DFT results

Calculations on a (100)-oriented Ga4RhNi3Y2 surface (P-4m2, #115) (top layer YNi2Ga2, then YNiRhGa2) with DFT (r2SCAN) yield a workfunction of 4.07 eV. Calculations on InZnRhLa2 (P21/m, #11) with DFT (r2SCAN) yield an EFG tensor eigenvalue Vzz for In of 4.24 ×10²¹ V/m², a ηQ(In) of 0.06, an absolute value of the nuclear quadrupole coupling constant of indium of 79.2 MHz and a frequency of the uppermost In NQR line of 13.2 MHz. Calculations on KCo2In9 (P6/mmm) with DFT (r2SCAN) yield a bulk elastic modulus of 53 GPa. Calculations on Co4Si (I4/m, #87) (-0.5% strain applied along the [001] axis) with DFT (r2SCAN) yield a softest optical mode frequency at q = 0 (negative if unstable) of 181.2 cm⁻¹. With r²SCAN with HSE06 band edges, we obtain for Ag on Ca's site in CaAgP (P-62m) (in the growth that favours it most) a formation energy E_f of the defect with charge 0 for a Fermi level at the top of the valence band of 0.84 eV and a formation energy E_f of the defect with charge -1 for a Fermi level at the top of the valence band of 0.86 eV. With r²SCAN+U, we obtain for Ni5O8 (R-3m, #166) a bulk elastic modulus of 131 GPa. With hybrid DFT (HSE06), we obtain for CuIrLaCa (P3m1, #156) (remark: without LO-TO splitting) a maximum zone-center phonon frequency (no LO-TO splitting) of 197 cm⁻¹. Calculations on Pt2ScGe (Cmcm, #63) with DFT (r2SCAN) yield a N(EF) with SOC of 0.28 per eV per atom. Calculations on C on P's site in RhSbP (P21/c) (in the growth that favours it most) with r²SCAN with HSE06 band edges yield a formation energy E_f of the defect with charge 0 for a Fermi level at the top of the valence band of 3.75 eV and a formation energy E_f of the defect with charge -1 for a Fermi level at the top of the valence band of 3.76 eV. With DFT (r2SCAN), we obtain for Au2PdCa4 (R-3m, #166) an EFG tensor eigenvalue Vzz for Pd of -1.15 ×10²¹ V/m², a ηQ(Pd) of 0.00, an absolute value of the nuclear quadrupole coupling constant of palladium of 18.4 MHz and a frequency of the uppermost Pd NQR line of 5.53 MHz. Calculations on a (11-20)-oriented C8H2Mn2O6 surface (R-3, #148) (top layer MnO, then O, from the bulk band edges) with hybrid DFT (HSE06) yield a surface electron affinity (EA) of 2.52 eV. With DFT (r2SCAN), we obtain for a (120)-oriented ordered Hg0.25Zn0.75O surface (Pmn21, #31) a surface energy σ of 0.87 J/m2. With DFT (r2SCAN), we obtain for Ta2Ga3 (C2/m) an elastic shear modulus of 82.3 GPa, a Young modulus of 209 GPa, a Poisson's ratio ν of 0.27, a volumetric mass density of 11.7 g/cm3, a bulk modulus of elasticity of 151 GPa and a universal anisotropy index A^U of 0.59. Calculations on CrWTa4 (P4/mmm, #123) with PET-OMat-S (machine-learned potential) yield a softest optical mode frequency at q = 0 (negative if unstable) of 46.72 cm⁻¹. Calculations on Sc5CuAl4 (P4/mmm) with DFT (r2SCAN) yield a Sc-3d N(EF) per eV per Sc atom of 0.77, a Cu-3d N(EF) per eV per Cu atom of 0.13 and an Al-3p N(EF) per eV per Al atom of 0.18. With DFT (r2SCAN), we obtain for the silver 3d core state in AgBaSeF (P4/nmm, #129) (reference: silver, in space group 225) a binding energy below the valence band edge of 367.81 eV, a binding energy shift ΔEB of -0.49 eV, an initial-state core-level shift of -1.47 eV and a core-level shift due to final-state effects of 0.98 eV.